Calculated properties

- rhombohedral Al5P4As [R-3m]: DFT (PBEsol) unit cell volume (hexagonal axes) 490.9 Å³, number of formula units Z 3
- monoclinic AgGaOS [P21/c]: r2SCAN meta-GGA unit cell volume (16 atoms) 293.8 Å³, volume per atom 18.36 Å³
- hexagonal Lu5In3 [P63/mcm]: DFT (PBE) unit cell volume (16 atoms) 437.1 Å³, volume per atom 27.32 Å³
- rhombohedral CsBiF4 [R-3m]: r2SCAN meta-GGA unit cell volume (hexagonal axes, 18 atoms) 356.5 Å³
- zinc-blende BeS [F-43m]: DFT (PBEsol) unit cell volume (8 atoms) 113.5 Å³
- rhombohedral AuRuF6 [R-3]: r2SCAN meta-GGA unit cell volume (hexagonal axes, 24 atoms) 348.2 Å³
- Ga(CO3)F [P21/c]: r2SCAN meta-GGA unit cell volume (Z = 4) 287.5 Å³, volume per atom 11.98 Å³
- orthorhombic ordered Sn0.25Ge0.75O2 [Immm]: rigid-ion Morse (force field) unit cell volume (24 atoms) 240.8 Å³
- hexagonal Ge2Nb9S6 [P-62m]: DFT (PBEsol) unit cell volume (17 atoms) 307.5 Å³, volume per atom 18.09 Å³
- monoclinic AgMgGaTe3 [Cm]: r2SCAN meta-GGA unit cell volume 382.0 Å³, number of atoms in the cell 12
- YNbN2 [P63/mmc]: DFT (PBE) unit cell volume (8 atoms) 98.00 Å³, volume per atom 12.25 Å³
- NbAs [Pnma]: r2SCAN meta-GGA unit cell volume 144.6 Å³, number of atoms in the cell 8
- trigonal CuZnTi4N3 [P3m1]: OFR2 unit cell volume 100.9 Å³, number of formula units Z 1
- monoclinic Cu2TaO4 [Cc]: r2SCAN+rVV10 unit cell volume 1326 Å³, number of formula units Z 16, volume per atom 11.84 Å³
- Mg2Co2Sn [P4/mbm]: DFT (PBEsol) unit cell volume (10 atoms) 162.6 Å³
- orthorhombic HfZr3O8 [Pmmm]: DFT (PBE) unit cell volume 132.7 Å³, number of formula units Z 1